Calculated properties

formula  space group  system  method  remark  result
Sc$_{4}$Ir$_{7}$Si$_{6}$  Im$\bar{3}$m, cubic  -  PBEsol + spin-orbit coupling  -  highest phonon energy ħω_max 51 meV
MgCdHg$_{3}$Se$_{5}$  R3m, rhombohedral  -  DFT (r2SCAN)  -  min. optical phonon freq. at Γ (imag. as negative) 17.53 cm⁻¹
Cs$_{3}$Cd$_{2}$Br$_{5}$Cl$_{2}$  I4/mmm, tetragonal  -  r2SCAN+rVV10 shifted to the HSE06 gap  -  threshold energy for direct absorption of 1 per micrometer 3.23 eV; theoretical absorption onset energy minus bandgap 0.44 eV; threshold energy for direct absorption of 10 per micrometer 4.98 eV; coefficient of direct absorption for 589 nm light 0.00 per μm; ideal solar conversion efficiency of a 0.5 micron thick PV cell without phonon-assisted absorption 2.2 %
NiGeO3  C2/m  temperature: 300  Boltzmann equation in the hybrid HSE06  -  mean relative phonon linewidth at room temperature (HSE06) 1.2 %; relative coherence contribution to the lattice thermal conductivity at room temperature (BTE, HSE06) 1.19 %
Sc4AsSe3  Cmmm  -  DFT (r2SCAN)  -  ΔH$_{f}$ -1.79 eV atom⁻¹
CaRuRh$_{2}$Ga$_{4}$  R$\bar{3}$m, rhombohedral  -  DFT (r2SCAN)  -  ΔH$_{f}$ -0.60 eV atom⁻¹
ordered Ge$_{0.75}$Si$_{0.25}$  P$\bar{4}$m2, tetragonal  (001)-oriented surface, Ge-terminated, with Ge and Si beneath, from the bulk band edges  hybrid DFT (HSE06)  -  E$_{vac}$ − E$_{CBM}$ 3.89 eV
Ag$_{2}$AsS$_{3}$  Imm2, orthorhombic  -  DFT (r2SCAN)  -  N_4d(E$_{F}$) of Ag in states/(eV·Ag atom) 0.17; N_4s(E$_{F}$) of As in states/(eV·As atom) 0.076; N_4p(E$_{F}$) of As in states/(eV·As atom) 0.13; N_3p(E$_{F}$) of S in states/(eV·S atom) 0.30
Ba$_{2}$Ge  Pnma, orthorhombic  -  DFT (r2SCAN)  -  ΔH$_{f}$ -0.64 eV atom⁻¹
BaGe$_{4}$O$_{9}$  P321, trigonal  H interstitial defect ($\mathrm{H_{i}}$)  hybrid DFT (HSE06)  The perfect crystal gains by a distortion that a defect or a carrier set off in another calculation, so it is probably unstable at 0 K, and these numbers are for the undistorted form  (+1/-1) transition level above the valence band 4.30 eV; (+1/-1) transition level below the conduction band 0.96 eV
KCo2N2  I4/mcm  -  r2SCAN+rVV10  -  ρ$_{calc}$ 3.74 g/cm³; energy relative to competing phases 123 meV/atom; crystal binding energy relative to isolated atoms 4.13 eV atom⁻¹; density of states at the Fermi level 0.14 per eV per atom
Cu$_{3}$Ag  R$\bar{3}$m, rhombohedral  -  DFT (r2SCAN)  -  absorptive part of the interband relative permittivity at 3 eV 5.9; absorptive part of the interband relative permittivity at 5 eV 5.4
CuF3  C2/m  -  PET-OMat-S+D3(BJ) (machine-learned potential)  without LO-TO splitting  highest Γ-point phonon frequency 489 cm⁻¹
RbCe$_{2}$Cl$_{6}$  C2/c, monoclinic  -  r2SCAN+U shifted to the HSE06 gap  -  589 nm refractive index for polarization 26° off the c-axis 1.68; real part of the refractive index at 589 nm with the electric field 25° off the b axis 1.66; index of refraction at 589 nm along a principal axis tilted 5° from a 1.69
LaMgON  Pca2$_{1}$, orthorhombic  -  DFT (r2SCAN)  -  n$_{a}$ 2.366; refractive index n$_{b}$ (E ∥ b) 2.166; index of refraction for c-polarized light 2.340
Tl2InVCl6  P-1  -  hybrid DFT (HSE06)  -  magnitude of the largest V magnetic moment within atomic spheres 1.75 μ_B
C15 TiCo$_{2}$  Fd$\bar{3}$m, cubic  Sb substitutional on Co ($\mathrm{Sb_{Co}}$), sublattice concentration 1/16  DFT (LDA)  -  density of states N(E) averaged over approximately E$_{F}$ ± 0.4 eV 1.383 states/eV per atom
La$_{2}$SnSe$_{5}$  Pbam, orthorhombic  -  DFT (r2SCAN)  -  ΔH$_{f}$ -1.64 eV atom⁻¹
Au3Sn4As  Cmmm  -  DFT (r2SCAN)  -  absorption cross section per particle volume (C$_{abs}$/V) for a small sphere immersed in water, 400 to 700 nm 6.6 μm²/μm³; absorption cross section per particle volume (C$_{abs}$/V) for a small sphere immersed in water, 700 to 1350 nm 1.5 μm²/μm³
Co$_{4}$Ni$_{2}$Al$_{3}$In$_{3}$  I4/mmm, tetragonal  -  hybrid DFT (HSE06)  doubtful  average volume per atom 14.0 Å^3/atom
Li$_{2}$TlMnCl$_{8}$  P$\bar{1}$, triclinic  -  r2SCAN+U  -  electric field gradient V$_{zz}$ at Mn -1.51 ×10²¹ V/m²; EFG asymmetry parameter η at the Mn site 0.05; unsigned quadrupole coupling constant (QCC) of Mn 12.1 MHz; highest zero-field quadrupole resonance frequency of the Mn nuclei 3.62 MHz
MgZrPdAg  F$\bar{4}$3m, cubic  -  HSE12  -  density of states N(E) averaged over approximately E$_{F}$ ± 0.4 eV 0.541 states/eV per atom
LiHf$_{2}$Cl$_{6}$  P$\bar{3}$1m, trigonal  -  PET-OMat-S (machine-learned potential)  without LO-TO splitting  highest Γ-point phonon frequency 296 cm⁻¹
C$_{6}$H$_{14}$N$_{4}$O$_{6}$  P2$_{1}$/c, monoclinic  (100) biaxial strain, ε = +4.5%  HSE06+D3  -  theoretical minimum direct band gap 4.786 eV; hole conductivity effective mass (directional harmonic mean) 5.798 m_0; strain energy E$_{s}$ 1.775 meV/atom; mean biaxial stress (tension positive) 0.771 GPa
CsP$_{5}$  Pmc2$_{1}$, orthorhombic  -  r2SCAN+rVV10  -  G-modulus 16.9 GPa; Young's modulus (Y) 41.5 GPa; Poisson's coefficient ν 0.23; ρ$_{calc}$ 2.98 g/cm³; bulk modulus under hydrostatic loading 23.2 GPa; elastic anisotropy (universal index) 1.8
Y$_{2}$GaSi$_{3}$  Imm2, orthorhombic  -  DFT (r2SCAN)  -  electric field gradient V$_{zz}$ at Ga 0.66 ×10²¹ V/m²; EFG asymmetry parameter η at the Ga site 0.91; unsigned quadrupole coupling constant (QCC) of Ga 2.73 MHz; highest zero-field quadrupole resonance frequency of the Ga nuclei 1.54 MHz
PbI$_{2}$ (0001)/SnO$_{2}$ (100) stack  -  -  r2SCAN+rVV10  -  work of separation per unit area 0.19 J m-2; shortest interatomic distance across the interface 3.17 Å; interfacial dipole -0.27 eV
Y$_{4}$MgGa$_{12}$  Im$\bar{3}$m, cubic  -  DFT (r2SCAN)  -  electric field gradient V$_{zz}$ at Y 3.81 ×10²¹ V/m²; EFG asymmetry parameter η at the Y site 0.00; electric field gradient V$_{zz}$ at Mg 0.00 ×10²¹ V/m²
SrCa2Mg2  P21/m  -  DFT (r2SCAN)  metallic, and in good metals electrons carry most of the heat  Pugh's ratio B/G 2.19; compressional wave velocity 4.16 km/s; transverse acoustic velocity 2.22 km/s; average sound velocity 2.48 km/s; Debye temperature (Θ$_{D}$) 223 K; minimum lattice thermal conductivity 0.44 W/(m K)
AlGaN$_{2}$ (010) [wurtzite (10-10)] deposited on LaCuOSe (101)  -  -  r2SCAN+rVV10 with HSE06 band edges  -  E$_{v}$(AlGaN$_{2}$) - E$_{v}$(LaCuOSe) -1.81 eV; E$_{c}$(AlGaN$_{2}$) - E$_{c}$(LaCuOSe) -0.04 eV
Cu$_{2}$PdO$_{4}$  P$\bar{1}$, triclinic  -  DFT (r2SCAN)  -  root-mean-square displacement of copper atoms along a at 298 K 0.076 Å; square root of the b-axis mean-square displacement of Cu at 298 K 0.069 Å; root-mean-square displacement of copper along the c axis at 298 K 0.073 Å; root-mean-square displacement of palladium atoms along a at 298 K 0.057 Å; square root of the b-axis mean-square displacement of Pd at 298 K 0.059 Å; root-mean-square displacement of palladium along the c axis at 298 K 0.056 Å
C$_{2}$H$_{3}$F$_{2}$NO  P2$_{1}$/c, monoclinic  -  r2SCAN+rVV10  -  hole mass 8° off the ab-plane normal 9.3 m_0; hole effective mass along [010] 16 m_0